PET-OMat-S (machine-learned potential) run on barium monogermanide (Cmcm) finished: cell volume V (8 atoms) = 273.0 Å³, volume per atom = 34.12 Å³
PET-OMAD-S (machine-learned potential) run on AlIn2P3 (P-3m1) finished: cell volume V (6 atoms) = 112.9 Å³
r²SCAN run on MnBe2Rb2S4 (C2/c) finished: cell volume V (36 atoms) = 775.4 Å³
DFT-LDA run on SnInAu (P4_2/mmc) finished: cell volume V (Z = 2) = 140.4 Å³
r²SCAN run on Mg3Co2Ge (Fd-3m) finished: cell volume V = 1500 Å³, number of atoms in the cell = 96
r²SCAN run on WTa (Cmmm) finished: cell volume V = 67.13 Å³, number of formula units Z = 2
r²SCAN+U run on NiTe2O5 (C2/c) finished: cell volume V (64 atoms) = 1036 Å³, volume per atom = 16.18 Å³
GGA-PBEsol run on PtNi2Si (Pmma) (remark: doubtful: the cell's symmetry or starting geometry may have kept it from a lower structure) finished: cell volume V (Z = 2) = 94.61 Å³
GGA-PBEsol run on Ag2CO3 (P21/m) finished: cell volume V (12 atoms) = 147.7 Å³
SevenNet-l3i5+D3(BJ) (machine-learned potential) run on AlInSe3 (Cm) finished: cell volume V = 481.1 Å³, number of atoms in the cell = 20, volume per atom = 24.06 Å³
r²SCAN+rVV10 run on Sc2Pr2SrO7 (P2_1) finished: cell volume V = 335.5 Å³, number of atoms in the cell = 24
r²SCAN run on InTa3N6 (Pbcm) finished: cell volume V (Z = 4) = 502.0 Å³
PET-MAD-S 1.6 (machine-learned potential) run on Ti3PbO7 (P2_1/m) finished: cell volume V (Z = 2) = 267.3 Å³
r²SCAN run on Ir6CoTa (Fm-3m) finished: cell volume V = 457.0 Å³, number of atoms in the cell = 32
PET-OMat-S (machine-learned potential) run on monoclinic sodium azide finished: cell volume V = 120.8 Å³, number of formula units Z = 2
HSE run on MoP2 (Cmc21) finished: cell volume V (Z = 4) = 172.7 Å³, volume per atom = 14.39 Å³
r²SCAN run on Ca3Ge2Si2 (Immm) finished: cell volume V (Z = 2) = 320.0 Å³
r²SCAN+rVV10 run on Ni2NbTeSe2 (P2_1/m) finished: cell volume V = 241.6 Å³, number of formula units Z = 2, volume per atom = 20.13 Å³
r²SCANh run on SnBa3TeS7 (P6_3) finished: cell volume V = 739.7 Å³, number of atoms in the cell = 24
GGA-PBEsol run on Hf8PdC4Br8 (P3m1) finished: cell volume V = 415.0 Å³, number of formula units Z = 1, volume per atom = 19.76 Å³
r²SCAN run on NbKF5 (C2/c) finished: cell volume V (Z = 4) = 539.6 Å³
r²SCAN+SOC run on AlRuTi (Cmcm) finished: cell volume V (12 atoms) = 182.0 Å³
SevenNet-0 (machine-learned potential) run on Nb2Ta4Mo3 (P-3m1) finished: cell volume V (Z = 1) = 156.2 Å³
r²SCAN run on AlCu5S4 (I-4) finished: cell volume V = 401.8 Å³, number of atoms in the cell = 20, volume per atom = 20.09 Å³
r²SCAN+D3(BJ) run on Ga5InSe5S (Cm) finished: cell volume V (Z = 2) = 595.6 Å³, volume per atom = 24.82 Å³
GGA-PBEsol run on MgAl2Se2S2 (P2) finished: cell volume V = 161.9 Å³, number of formula units Z = 1
GGA-PBE run on L21 AlTiZr2 finished: cell volume V (16 atoms) = 318.7 Å³, volume per atom = 19.92 Å³
LAK run on face-centered cubic gold finished: cell volume V (4 atoms) = 77.11 Å³
GGA-PBE run on HgSbSe2 (R-3m) finished: cell volume V (hexagonal axes, Z = 3) = 318.7 Å³
r²SCAN run on Mg2CoNiIr2 (Ama2) finished: cell volume V = 348.2 Å³, number of atoms in the cell = 24, volume per atom = 14.51 Å³
PET-OMat-S (machine-learned potential) run on Cd2SbCl (R-3m) finished: cell volume V (hexagonal axes) = 336.0 Å³, number of formula units Z = 3
HSE run on Ag3Si (Pmm2) finished: cell volume V (Z = 1) = 67.94 Å³